rock-salt ZrN by r2SCAN => net transport spin polarization along the majority-spin direction 0.0 %
Rh4Cd3Sn (Im-3m) by r2SCAN => net transport spin polarization along the majority-spin direction 0.0 %
Y3Pd9B2 (P4/mmm) by r2SCAN => net transport spin polarization along the majority-spin direction 0.0 %, minimum directional plasma frequency 2.20 eV, plasma frequency maximized over polarization directions 3.44 eV, bulk resistivity times mean free path, ρ0λ 17.9 10⁻¹⁶ Ω m², ρλ figure of merit along the optimum axis 15.0 10⁻¹⁶ Ω m², (ρλ)_max (worst axis) 29.4 10⁻¹⁶ Ω m²
Pd2Be11 (R3m) by r2SCAN => net transport spin polarization along the majority-spin direction 0.0 %, minimum directional plasma frequency 3.07 eV, plasma frequency maximized over polarization directions 3.27 eV, bulk resistivity times mean free path, ρ0λ 31.2 10⁻¹⁶ Ω m², ρλ figure of merit along the optimum axis 29.0 10⁻¹⁶ Ω m², (ρλ)_max (worst axis) 32.4 10⁻¹⁶ Ω m²
Cu4TeS3 (P-43m) by r2SCAN+rVV10 => net transport spin polarization along the majority-spin direction 0.0 %, vF (rms) 4.42 10⁵ m/s, minimum directional plasma frequency 3.73 eV, bulk resistivity times mean free path, ρ0λ 17.5 10⁻¹⁶ Ω m², ρλ figure of merit along the optimum axis 17.5 10⁻¹⁶ Ω m², (ρλ)_max (worst axis) 17.5 10⁻¹⁶ Ω m²
Y2Cu2Cd (P4/mbm) by r2SCAN => net transport spin polarization along the majority-spin direction 5 %, minimum directional plasma frequency 4.00 eV, plasma frequency maximized over polarization directions 5.04 eV, bulk resistivity times mean free path, ρ0λ 12.1 10⁻¹⁶ Ω m², ρλ figure of merit along the optimum axis 8.7 10⁻¹⁶ Ω m², (ρλ)_max (worst axis) 15.0 10⁻¹⁶ Ω m²
TaPdTe5 (Cmcm) by r2SCAN+rVV10 => net transport spin polarization along the majority-spin direction 0.0 %, vF (rms) 7.42 10⁵ m/s, minimum directional plasma frequency 0.91 eV, bulk resistivity times mean free path, ρ0λ 33.6 10⁻¹⁶ Ω m², ρλ figure of merit along the optimum axis 20.7 10⁻¹⁶ Ω m², (ρλ)_max (worst axis) 308.1 10⁻¹⁶ Ω m²
AuCu3-type YIn3 (Pm-3m) by r2SCAN => net transport spin polarization along the majority-spin direction 0.0 %
LuOsB2 (Pnma) by r2SCAN => net transport spin polarization along the majority-spin direction 0.0 %, minimum directional plasma frequency 1.86 eV, plasma frequency maximized over polarization directions 1.99 eV, bulk resistivity times mean free path, ρ0λ 32.9 10⁻¹⁶ Ω m², ρλ figure of merit along the optimum axis 32.0 10⁻¹⁶ Ω m², (ρλ)_max (worst axis) 33.4 10⁻¹⁶ Ω m²
La2H5 (I41/amd) by r2SCAN+rVV10 => net transport spin polarization along the majority-spin direction 0.0 %, vF (rms) 3.94 10⁵ m/s, minimum directional plasma frequency 1.88 eV, bulk resistivity times mean free path, ρ0λ 39.0 10⁻¹⁶ Ω m², ρλ figure of merit along the optimum axis 27.4 10⁻¹⁶ Ω m², (ρλ)_max (worst axis) 49.6 10⁻¹⁶ Ω m²
CaAg2Si2 (I4/mmm) by r2SCAN => net transport spin polarization along the majority-spin direction 0.0 %
Sr3Au2Te2 (R-3m) by r2SCAN => net transport spin polarization along the majority-spin direction 0.0 %, minimum directional plasma frequency 0.91 eV, plasma frequency maximized over polarization directions 3.01 eV, bulk resistivity times mean free path, ρ0λ 52.4 10⁻¹⁶ Ω m², ρλ figure of merit along the optimum axis 37.1 10⁻¹⁶ Ω m², (ρλ)_max (worst axis) 302.1 10⁻¹⁶ Ω m²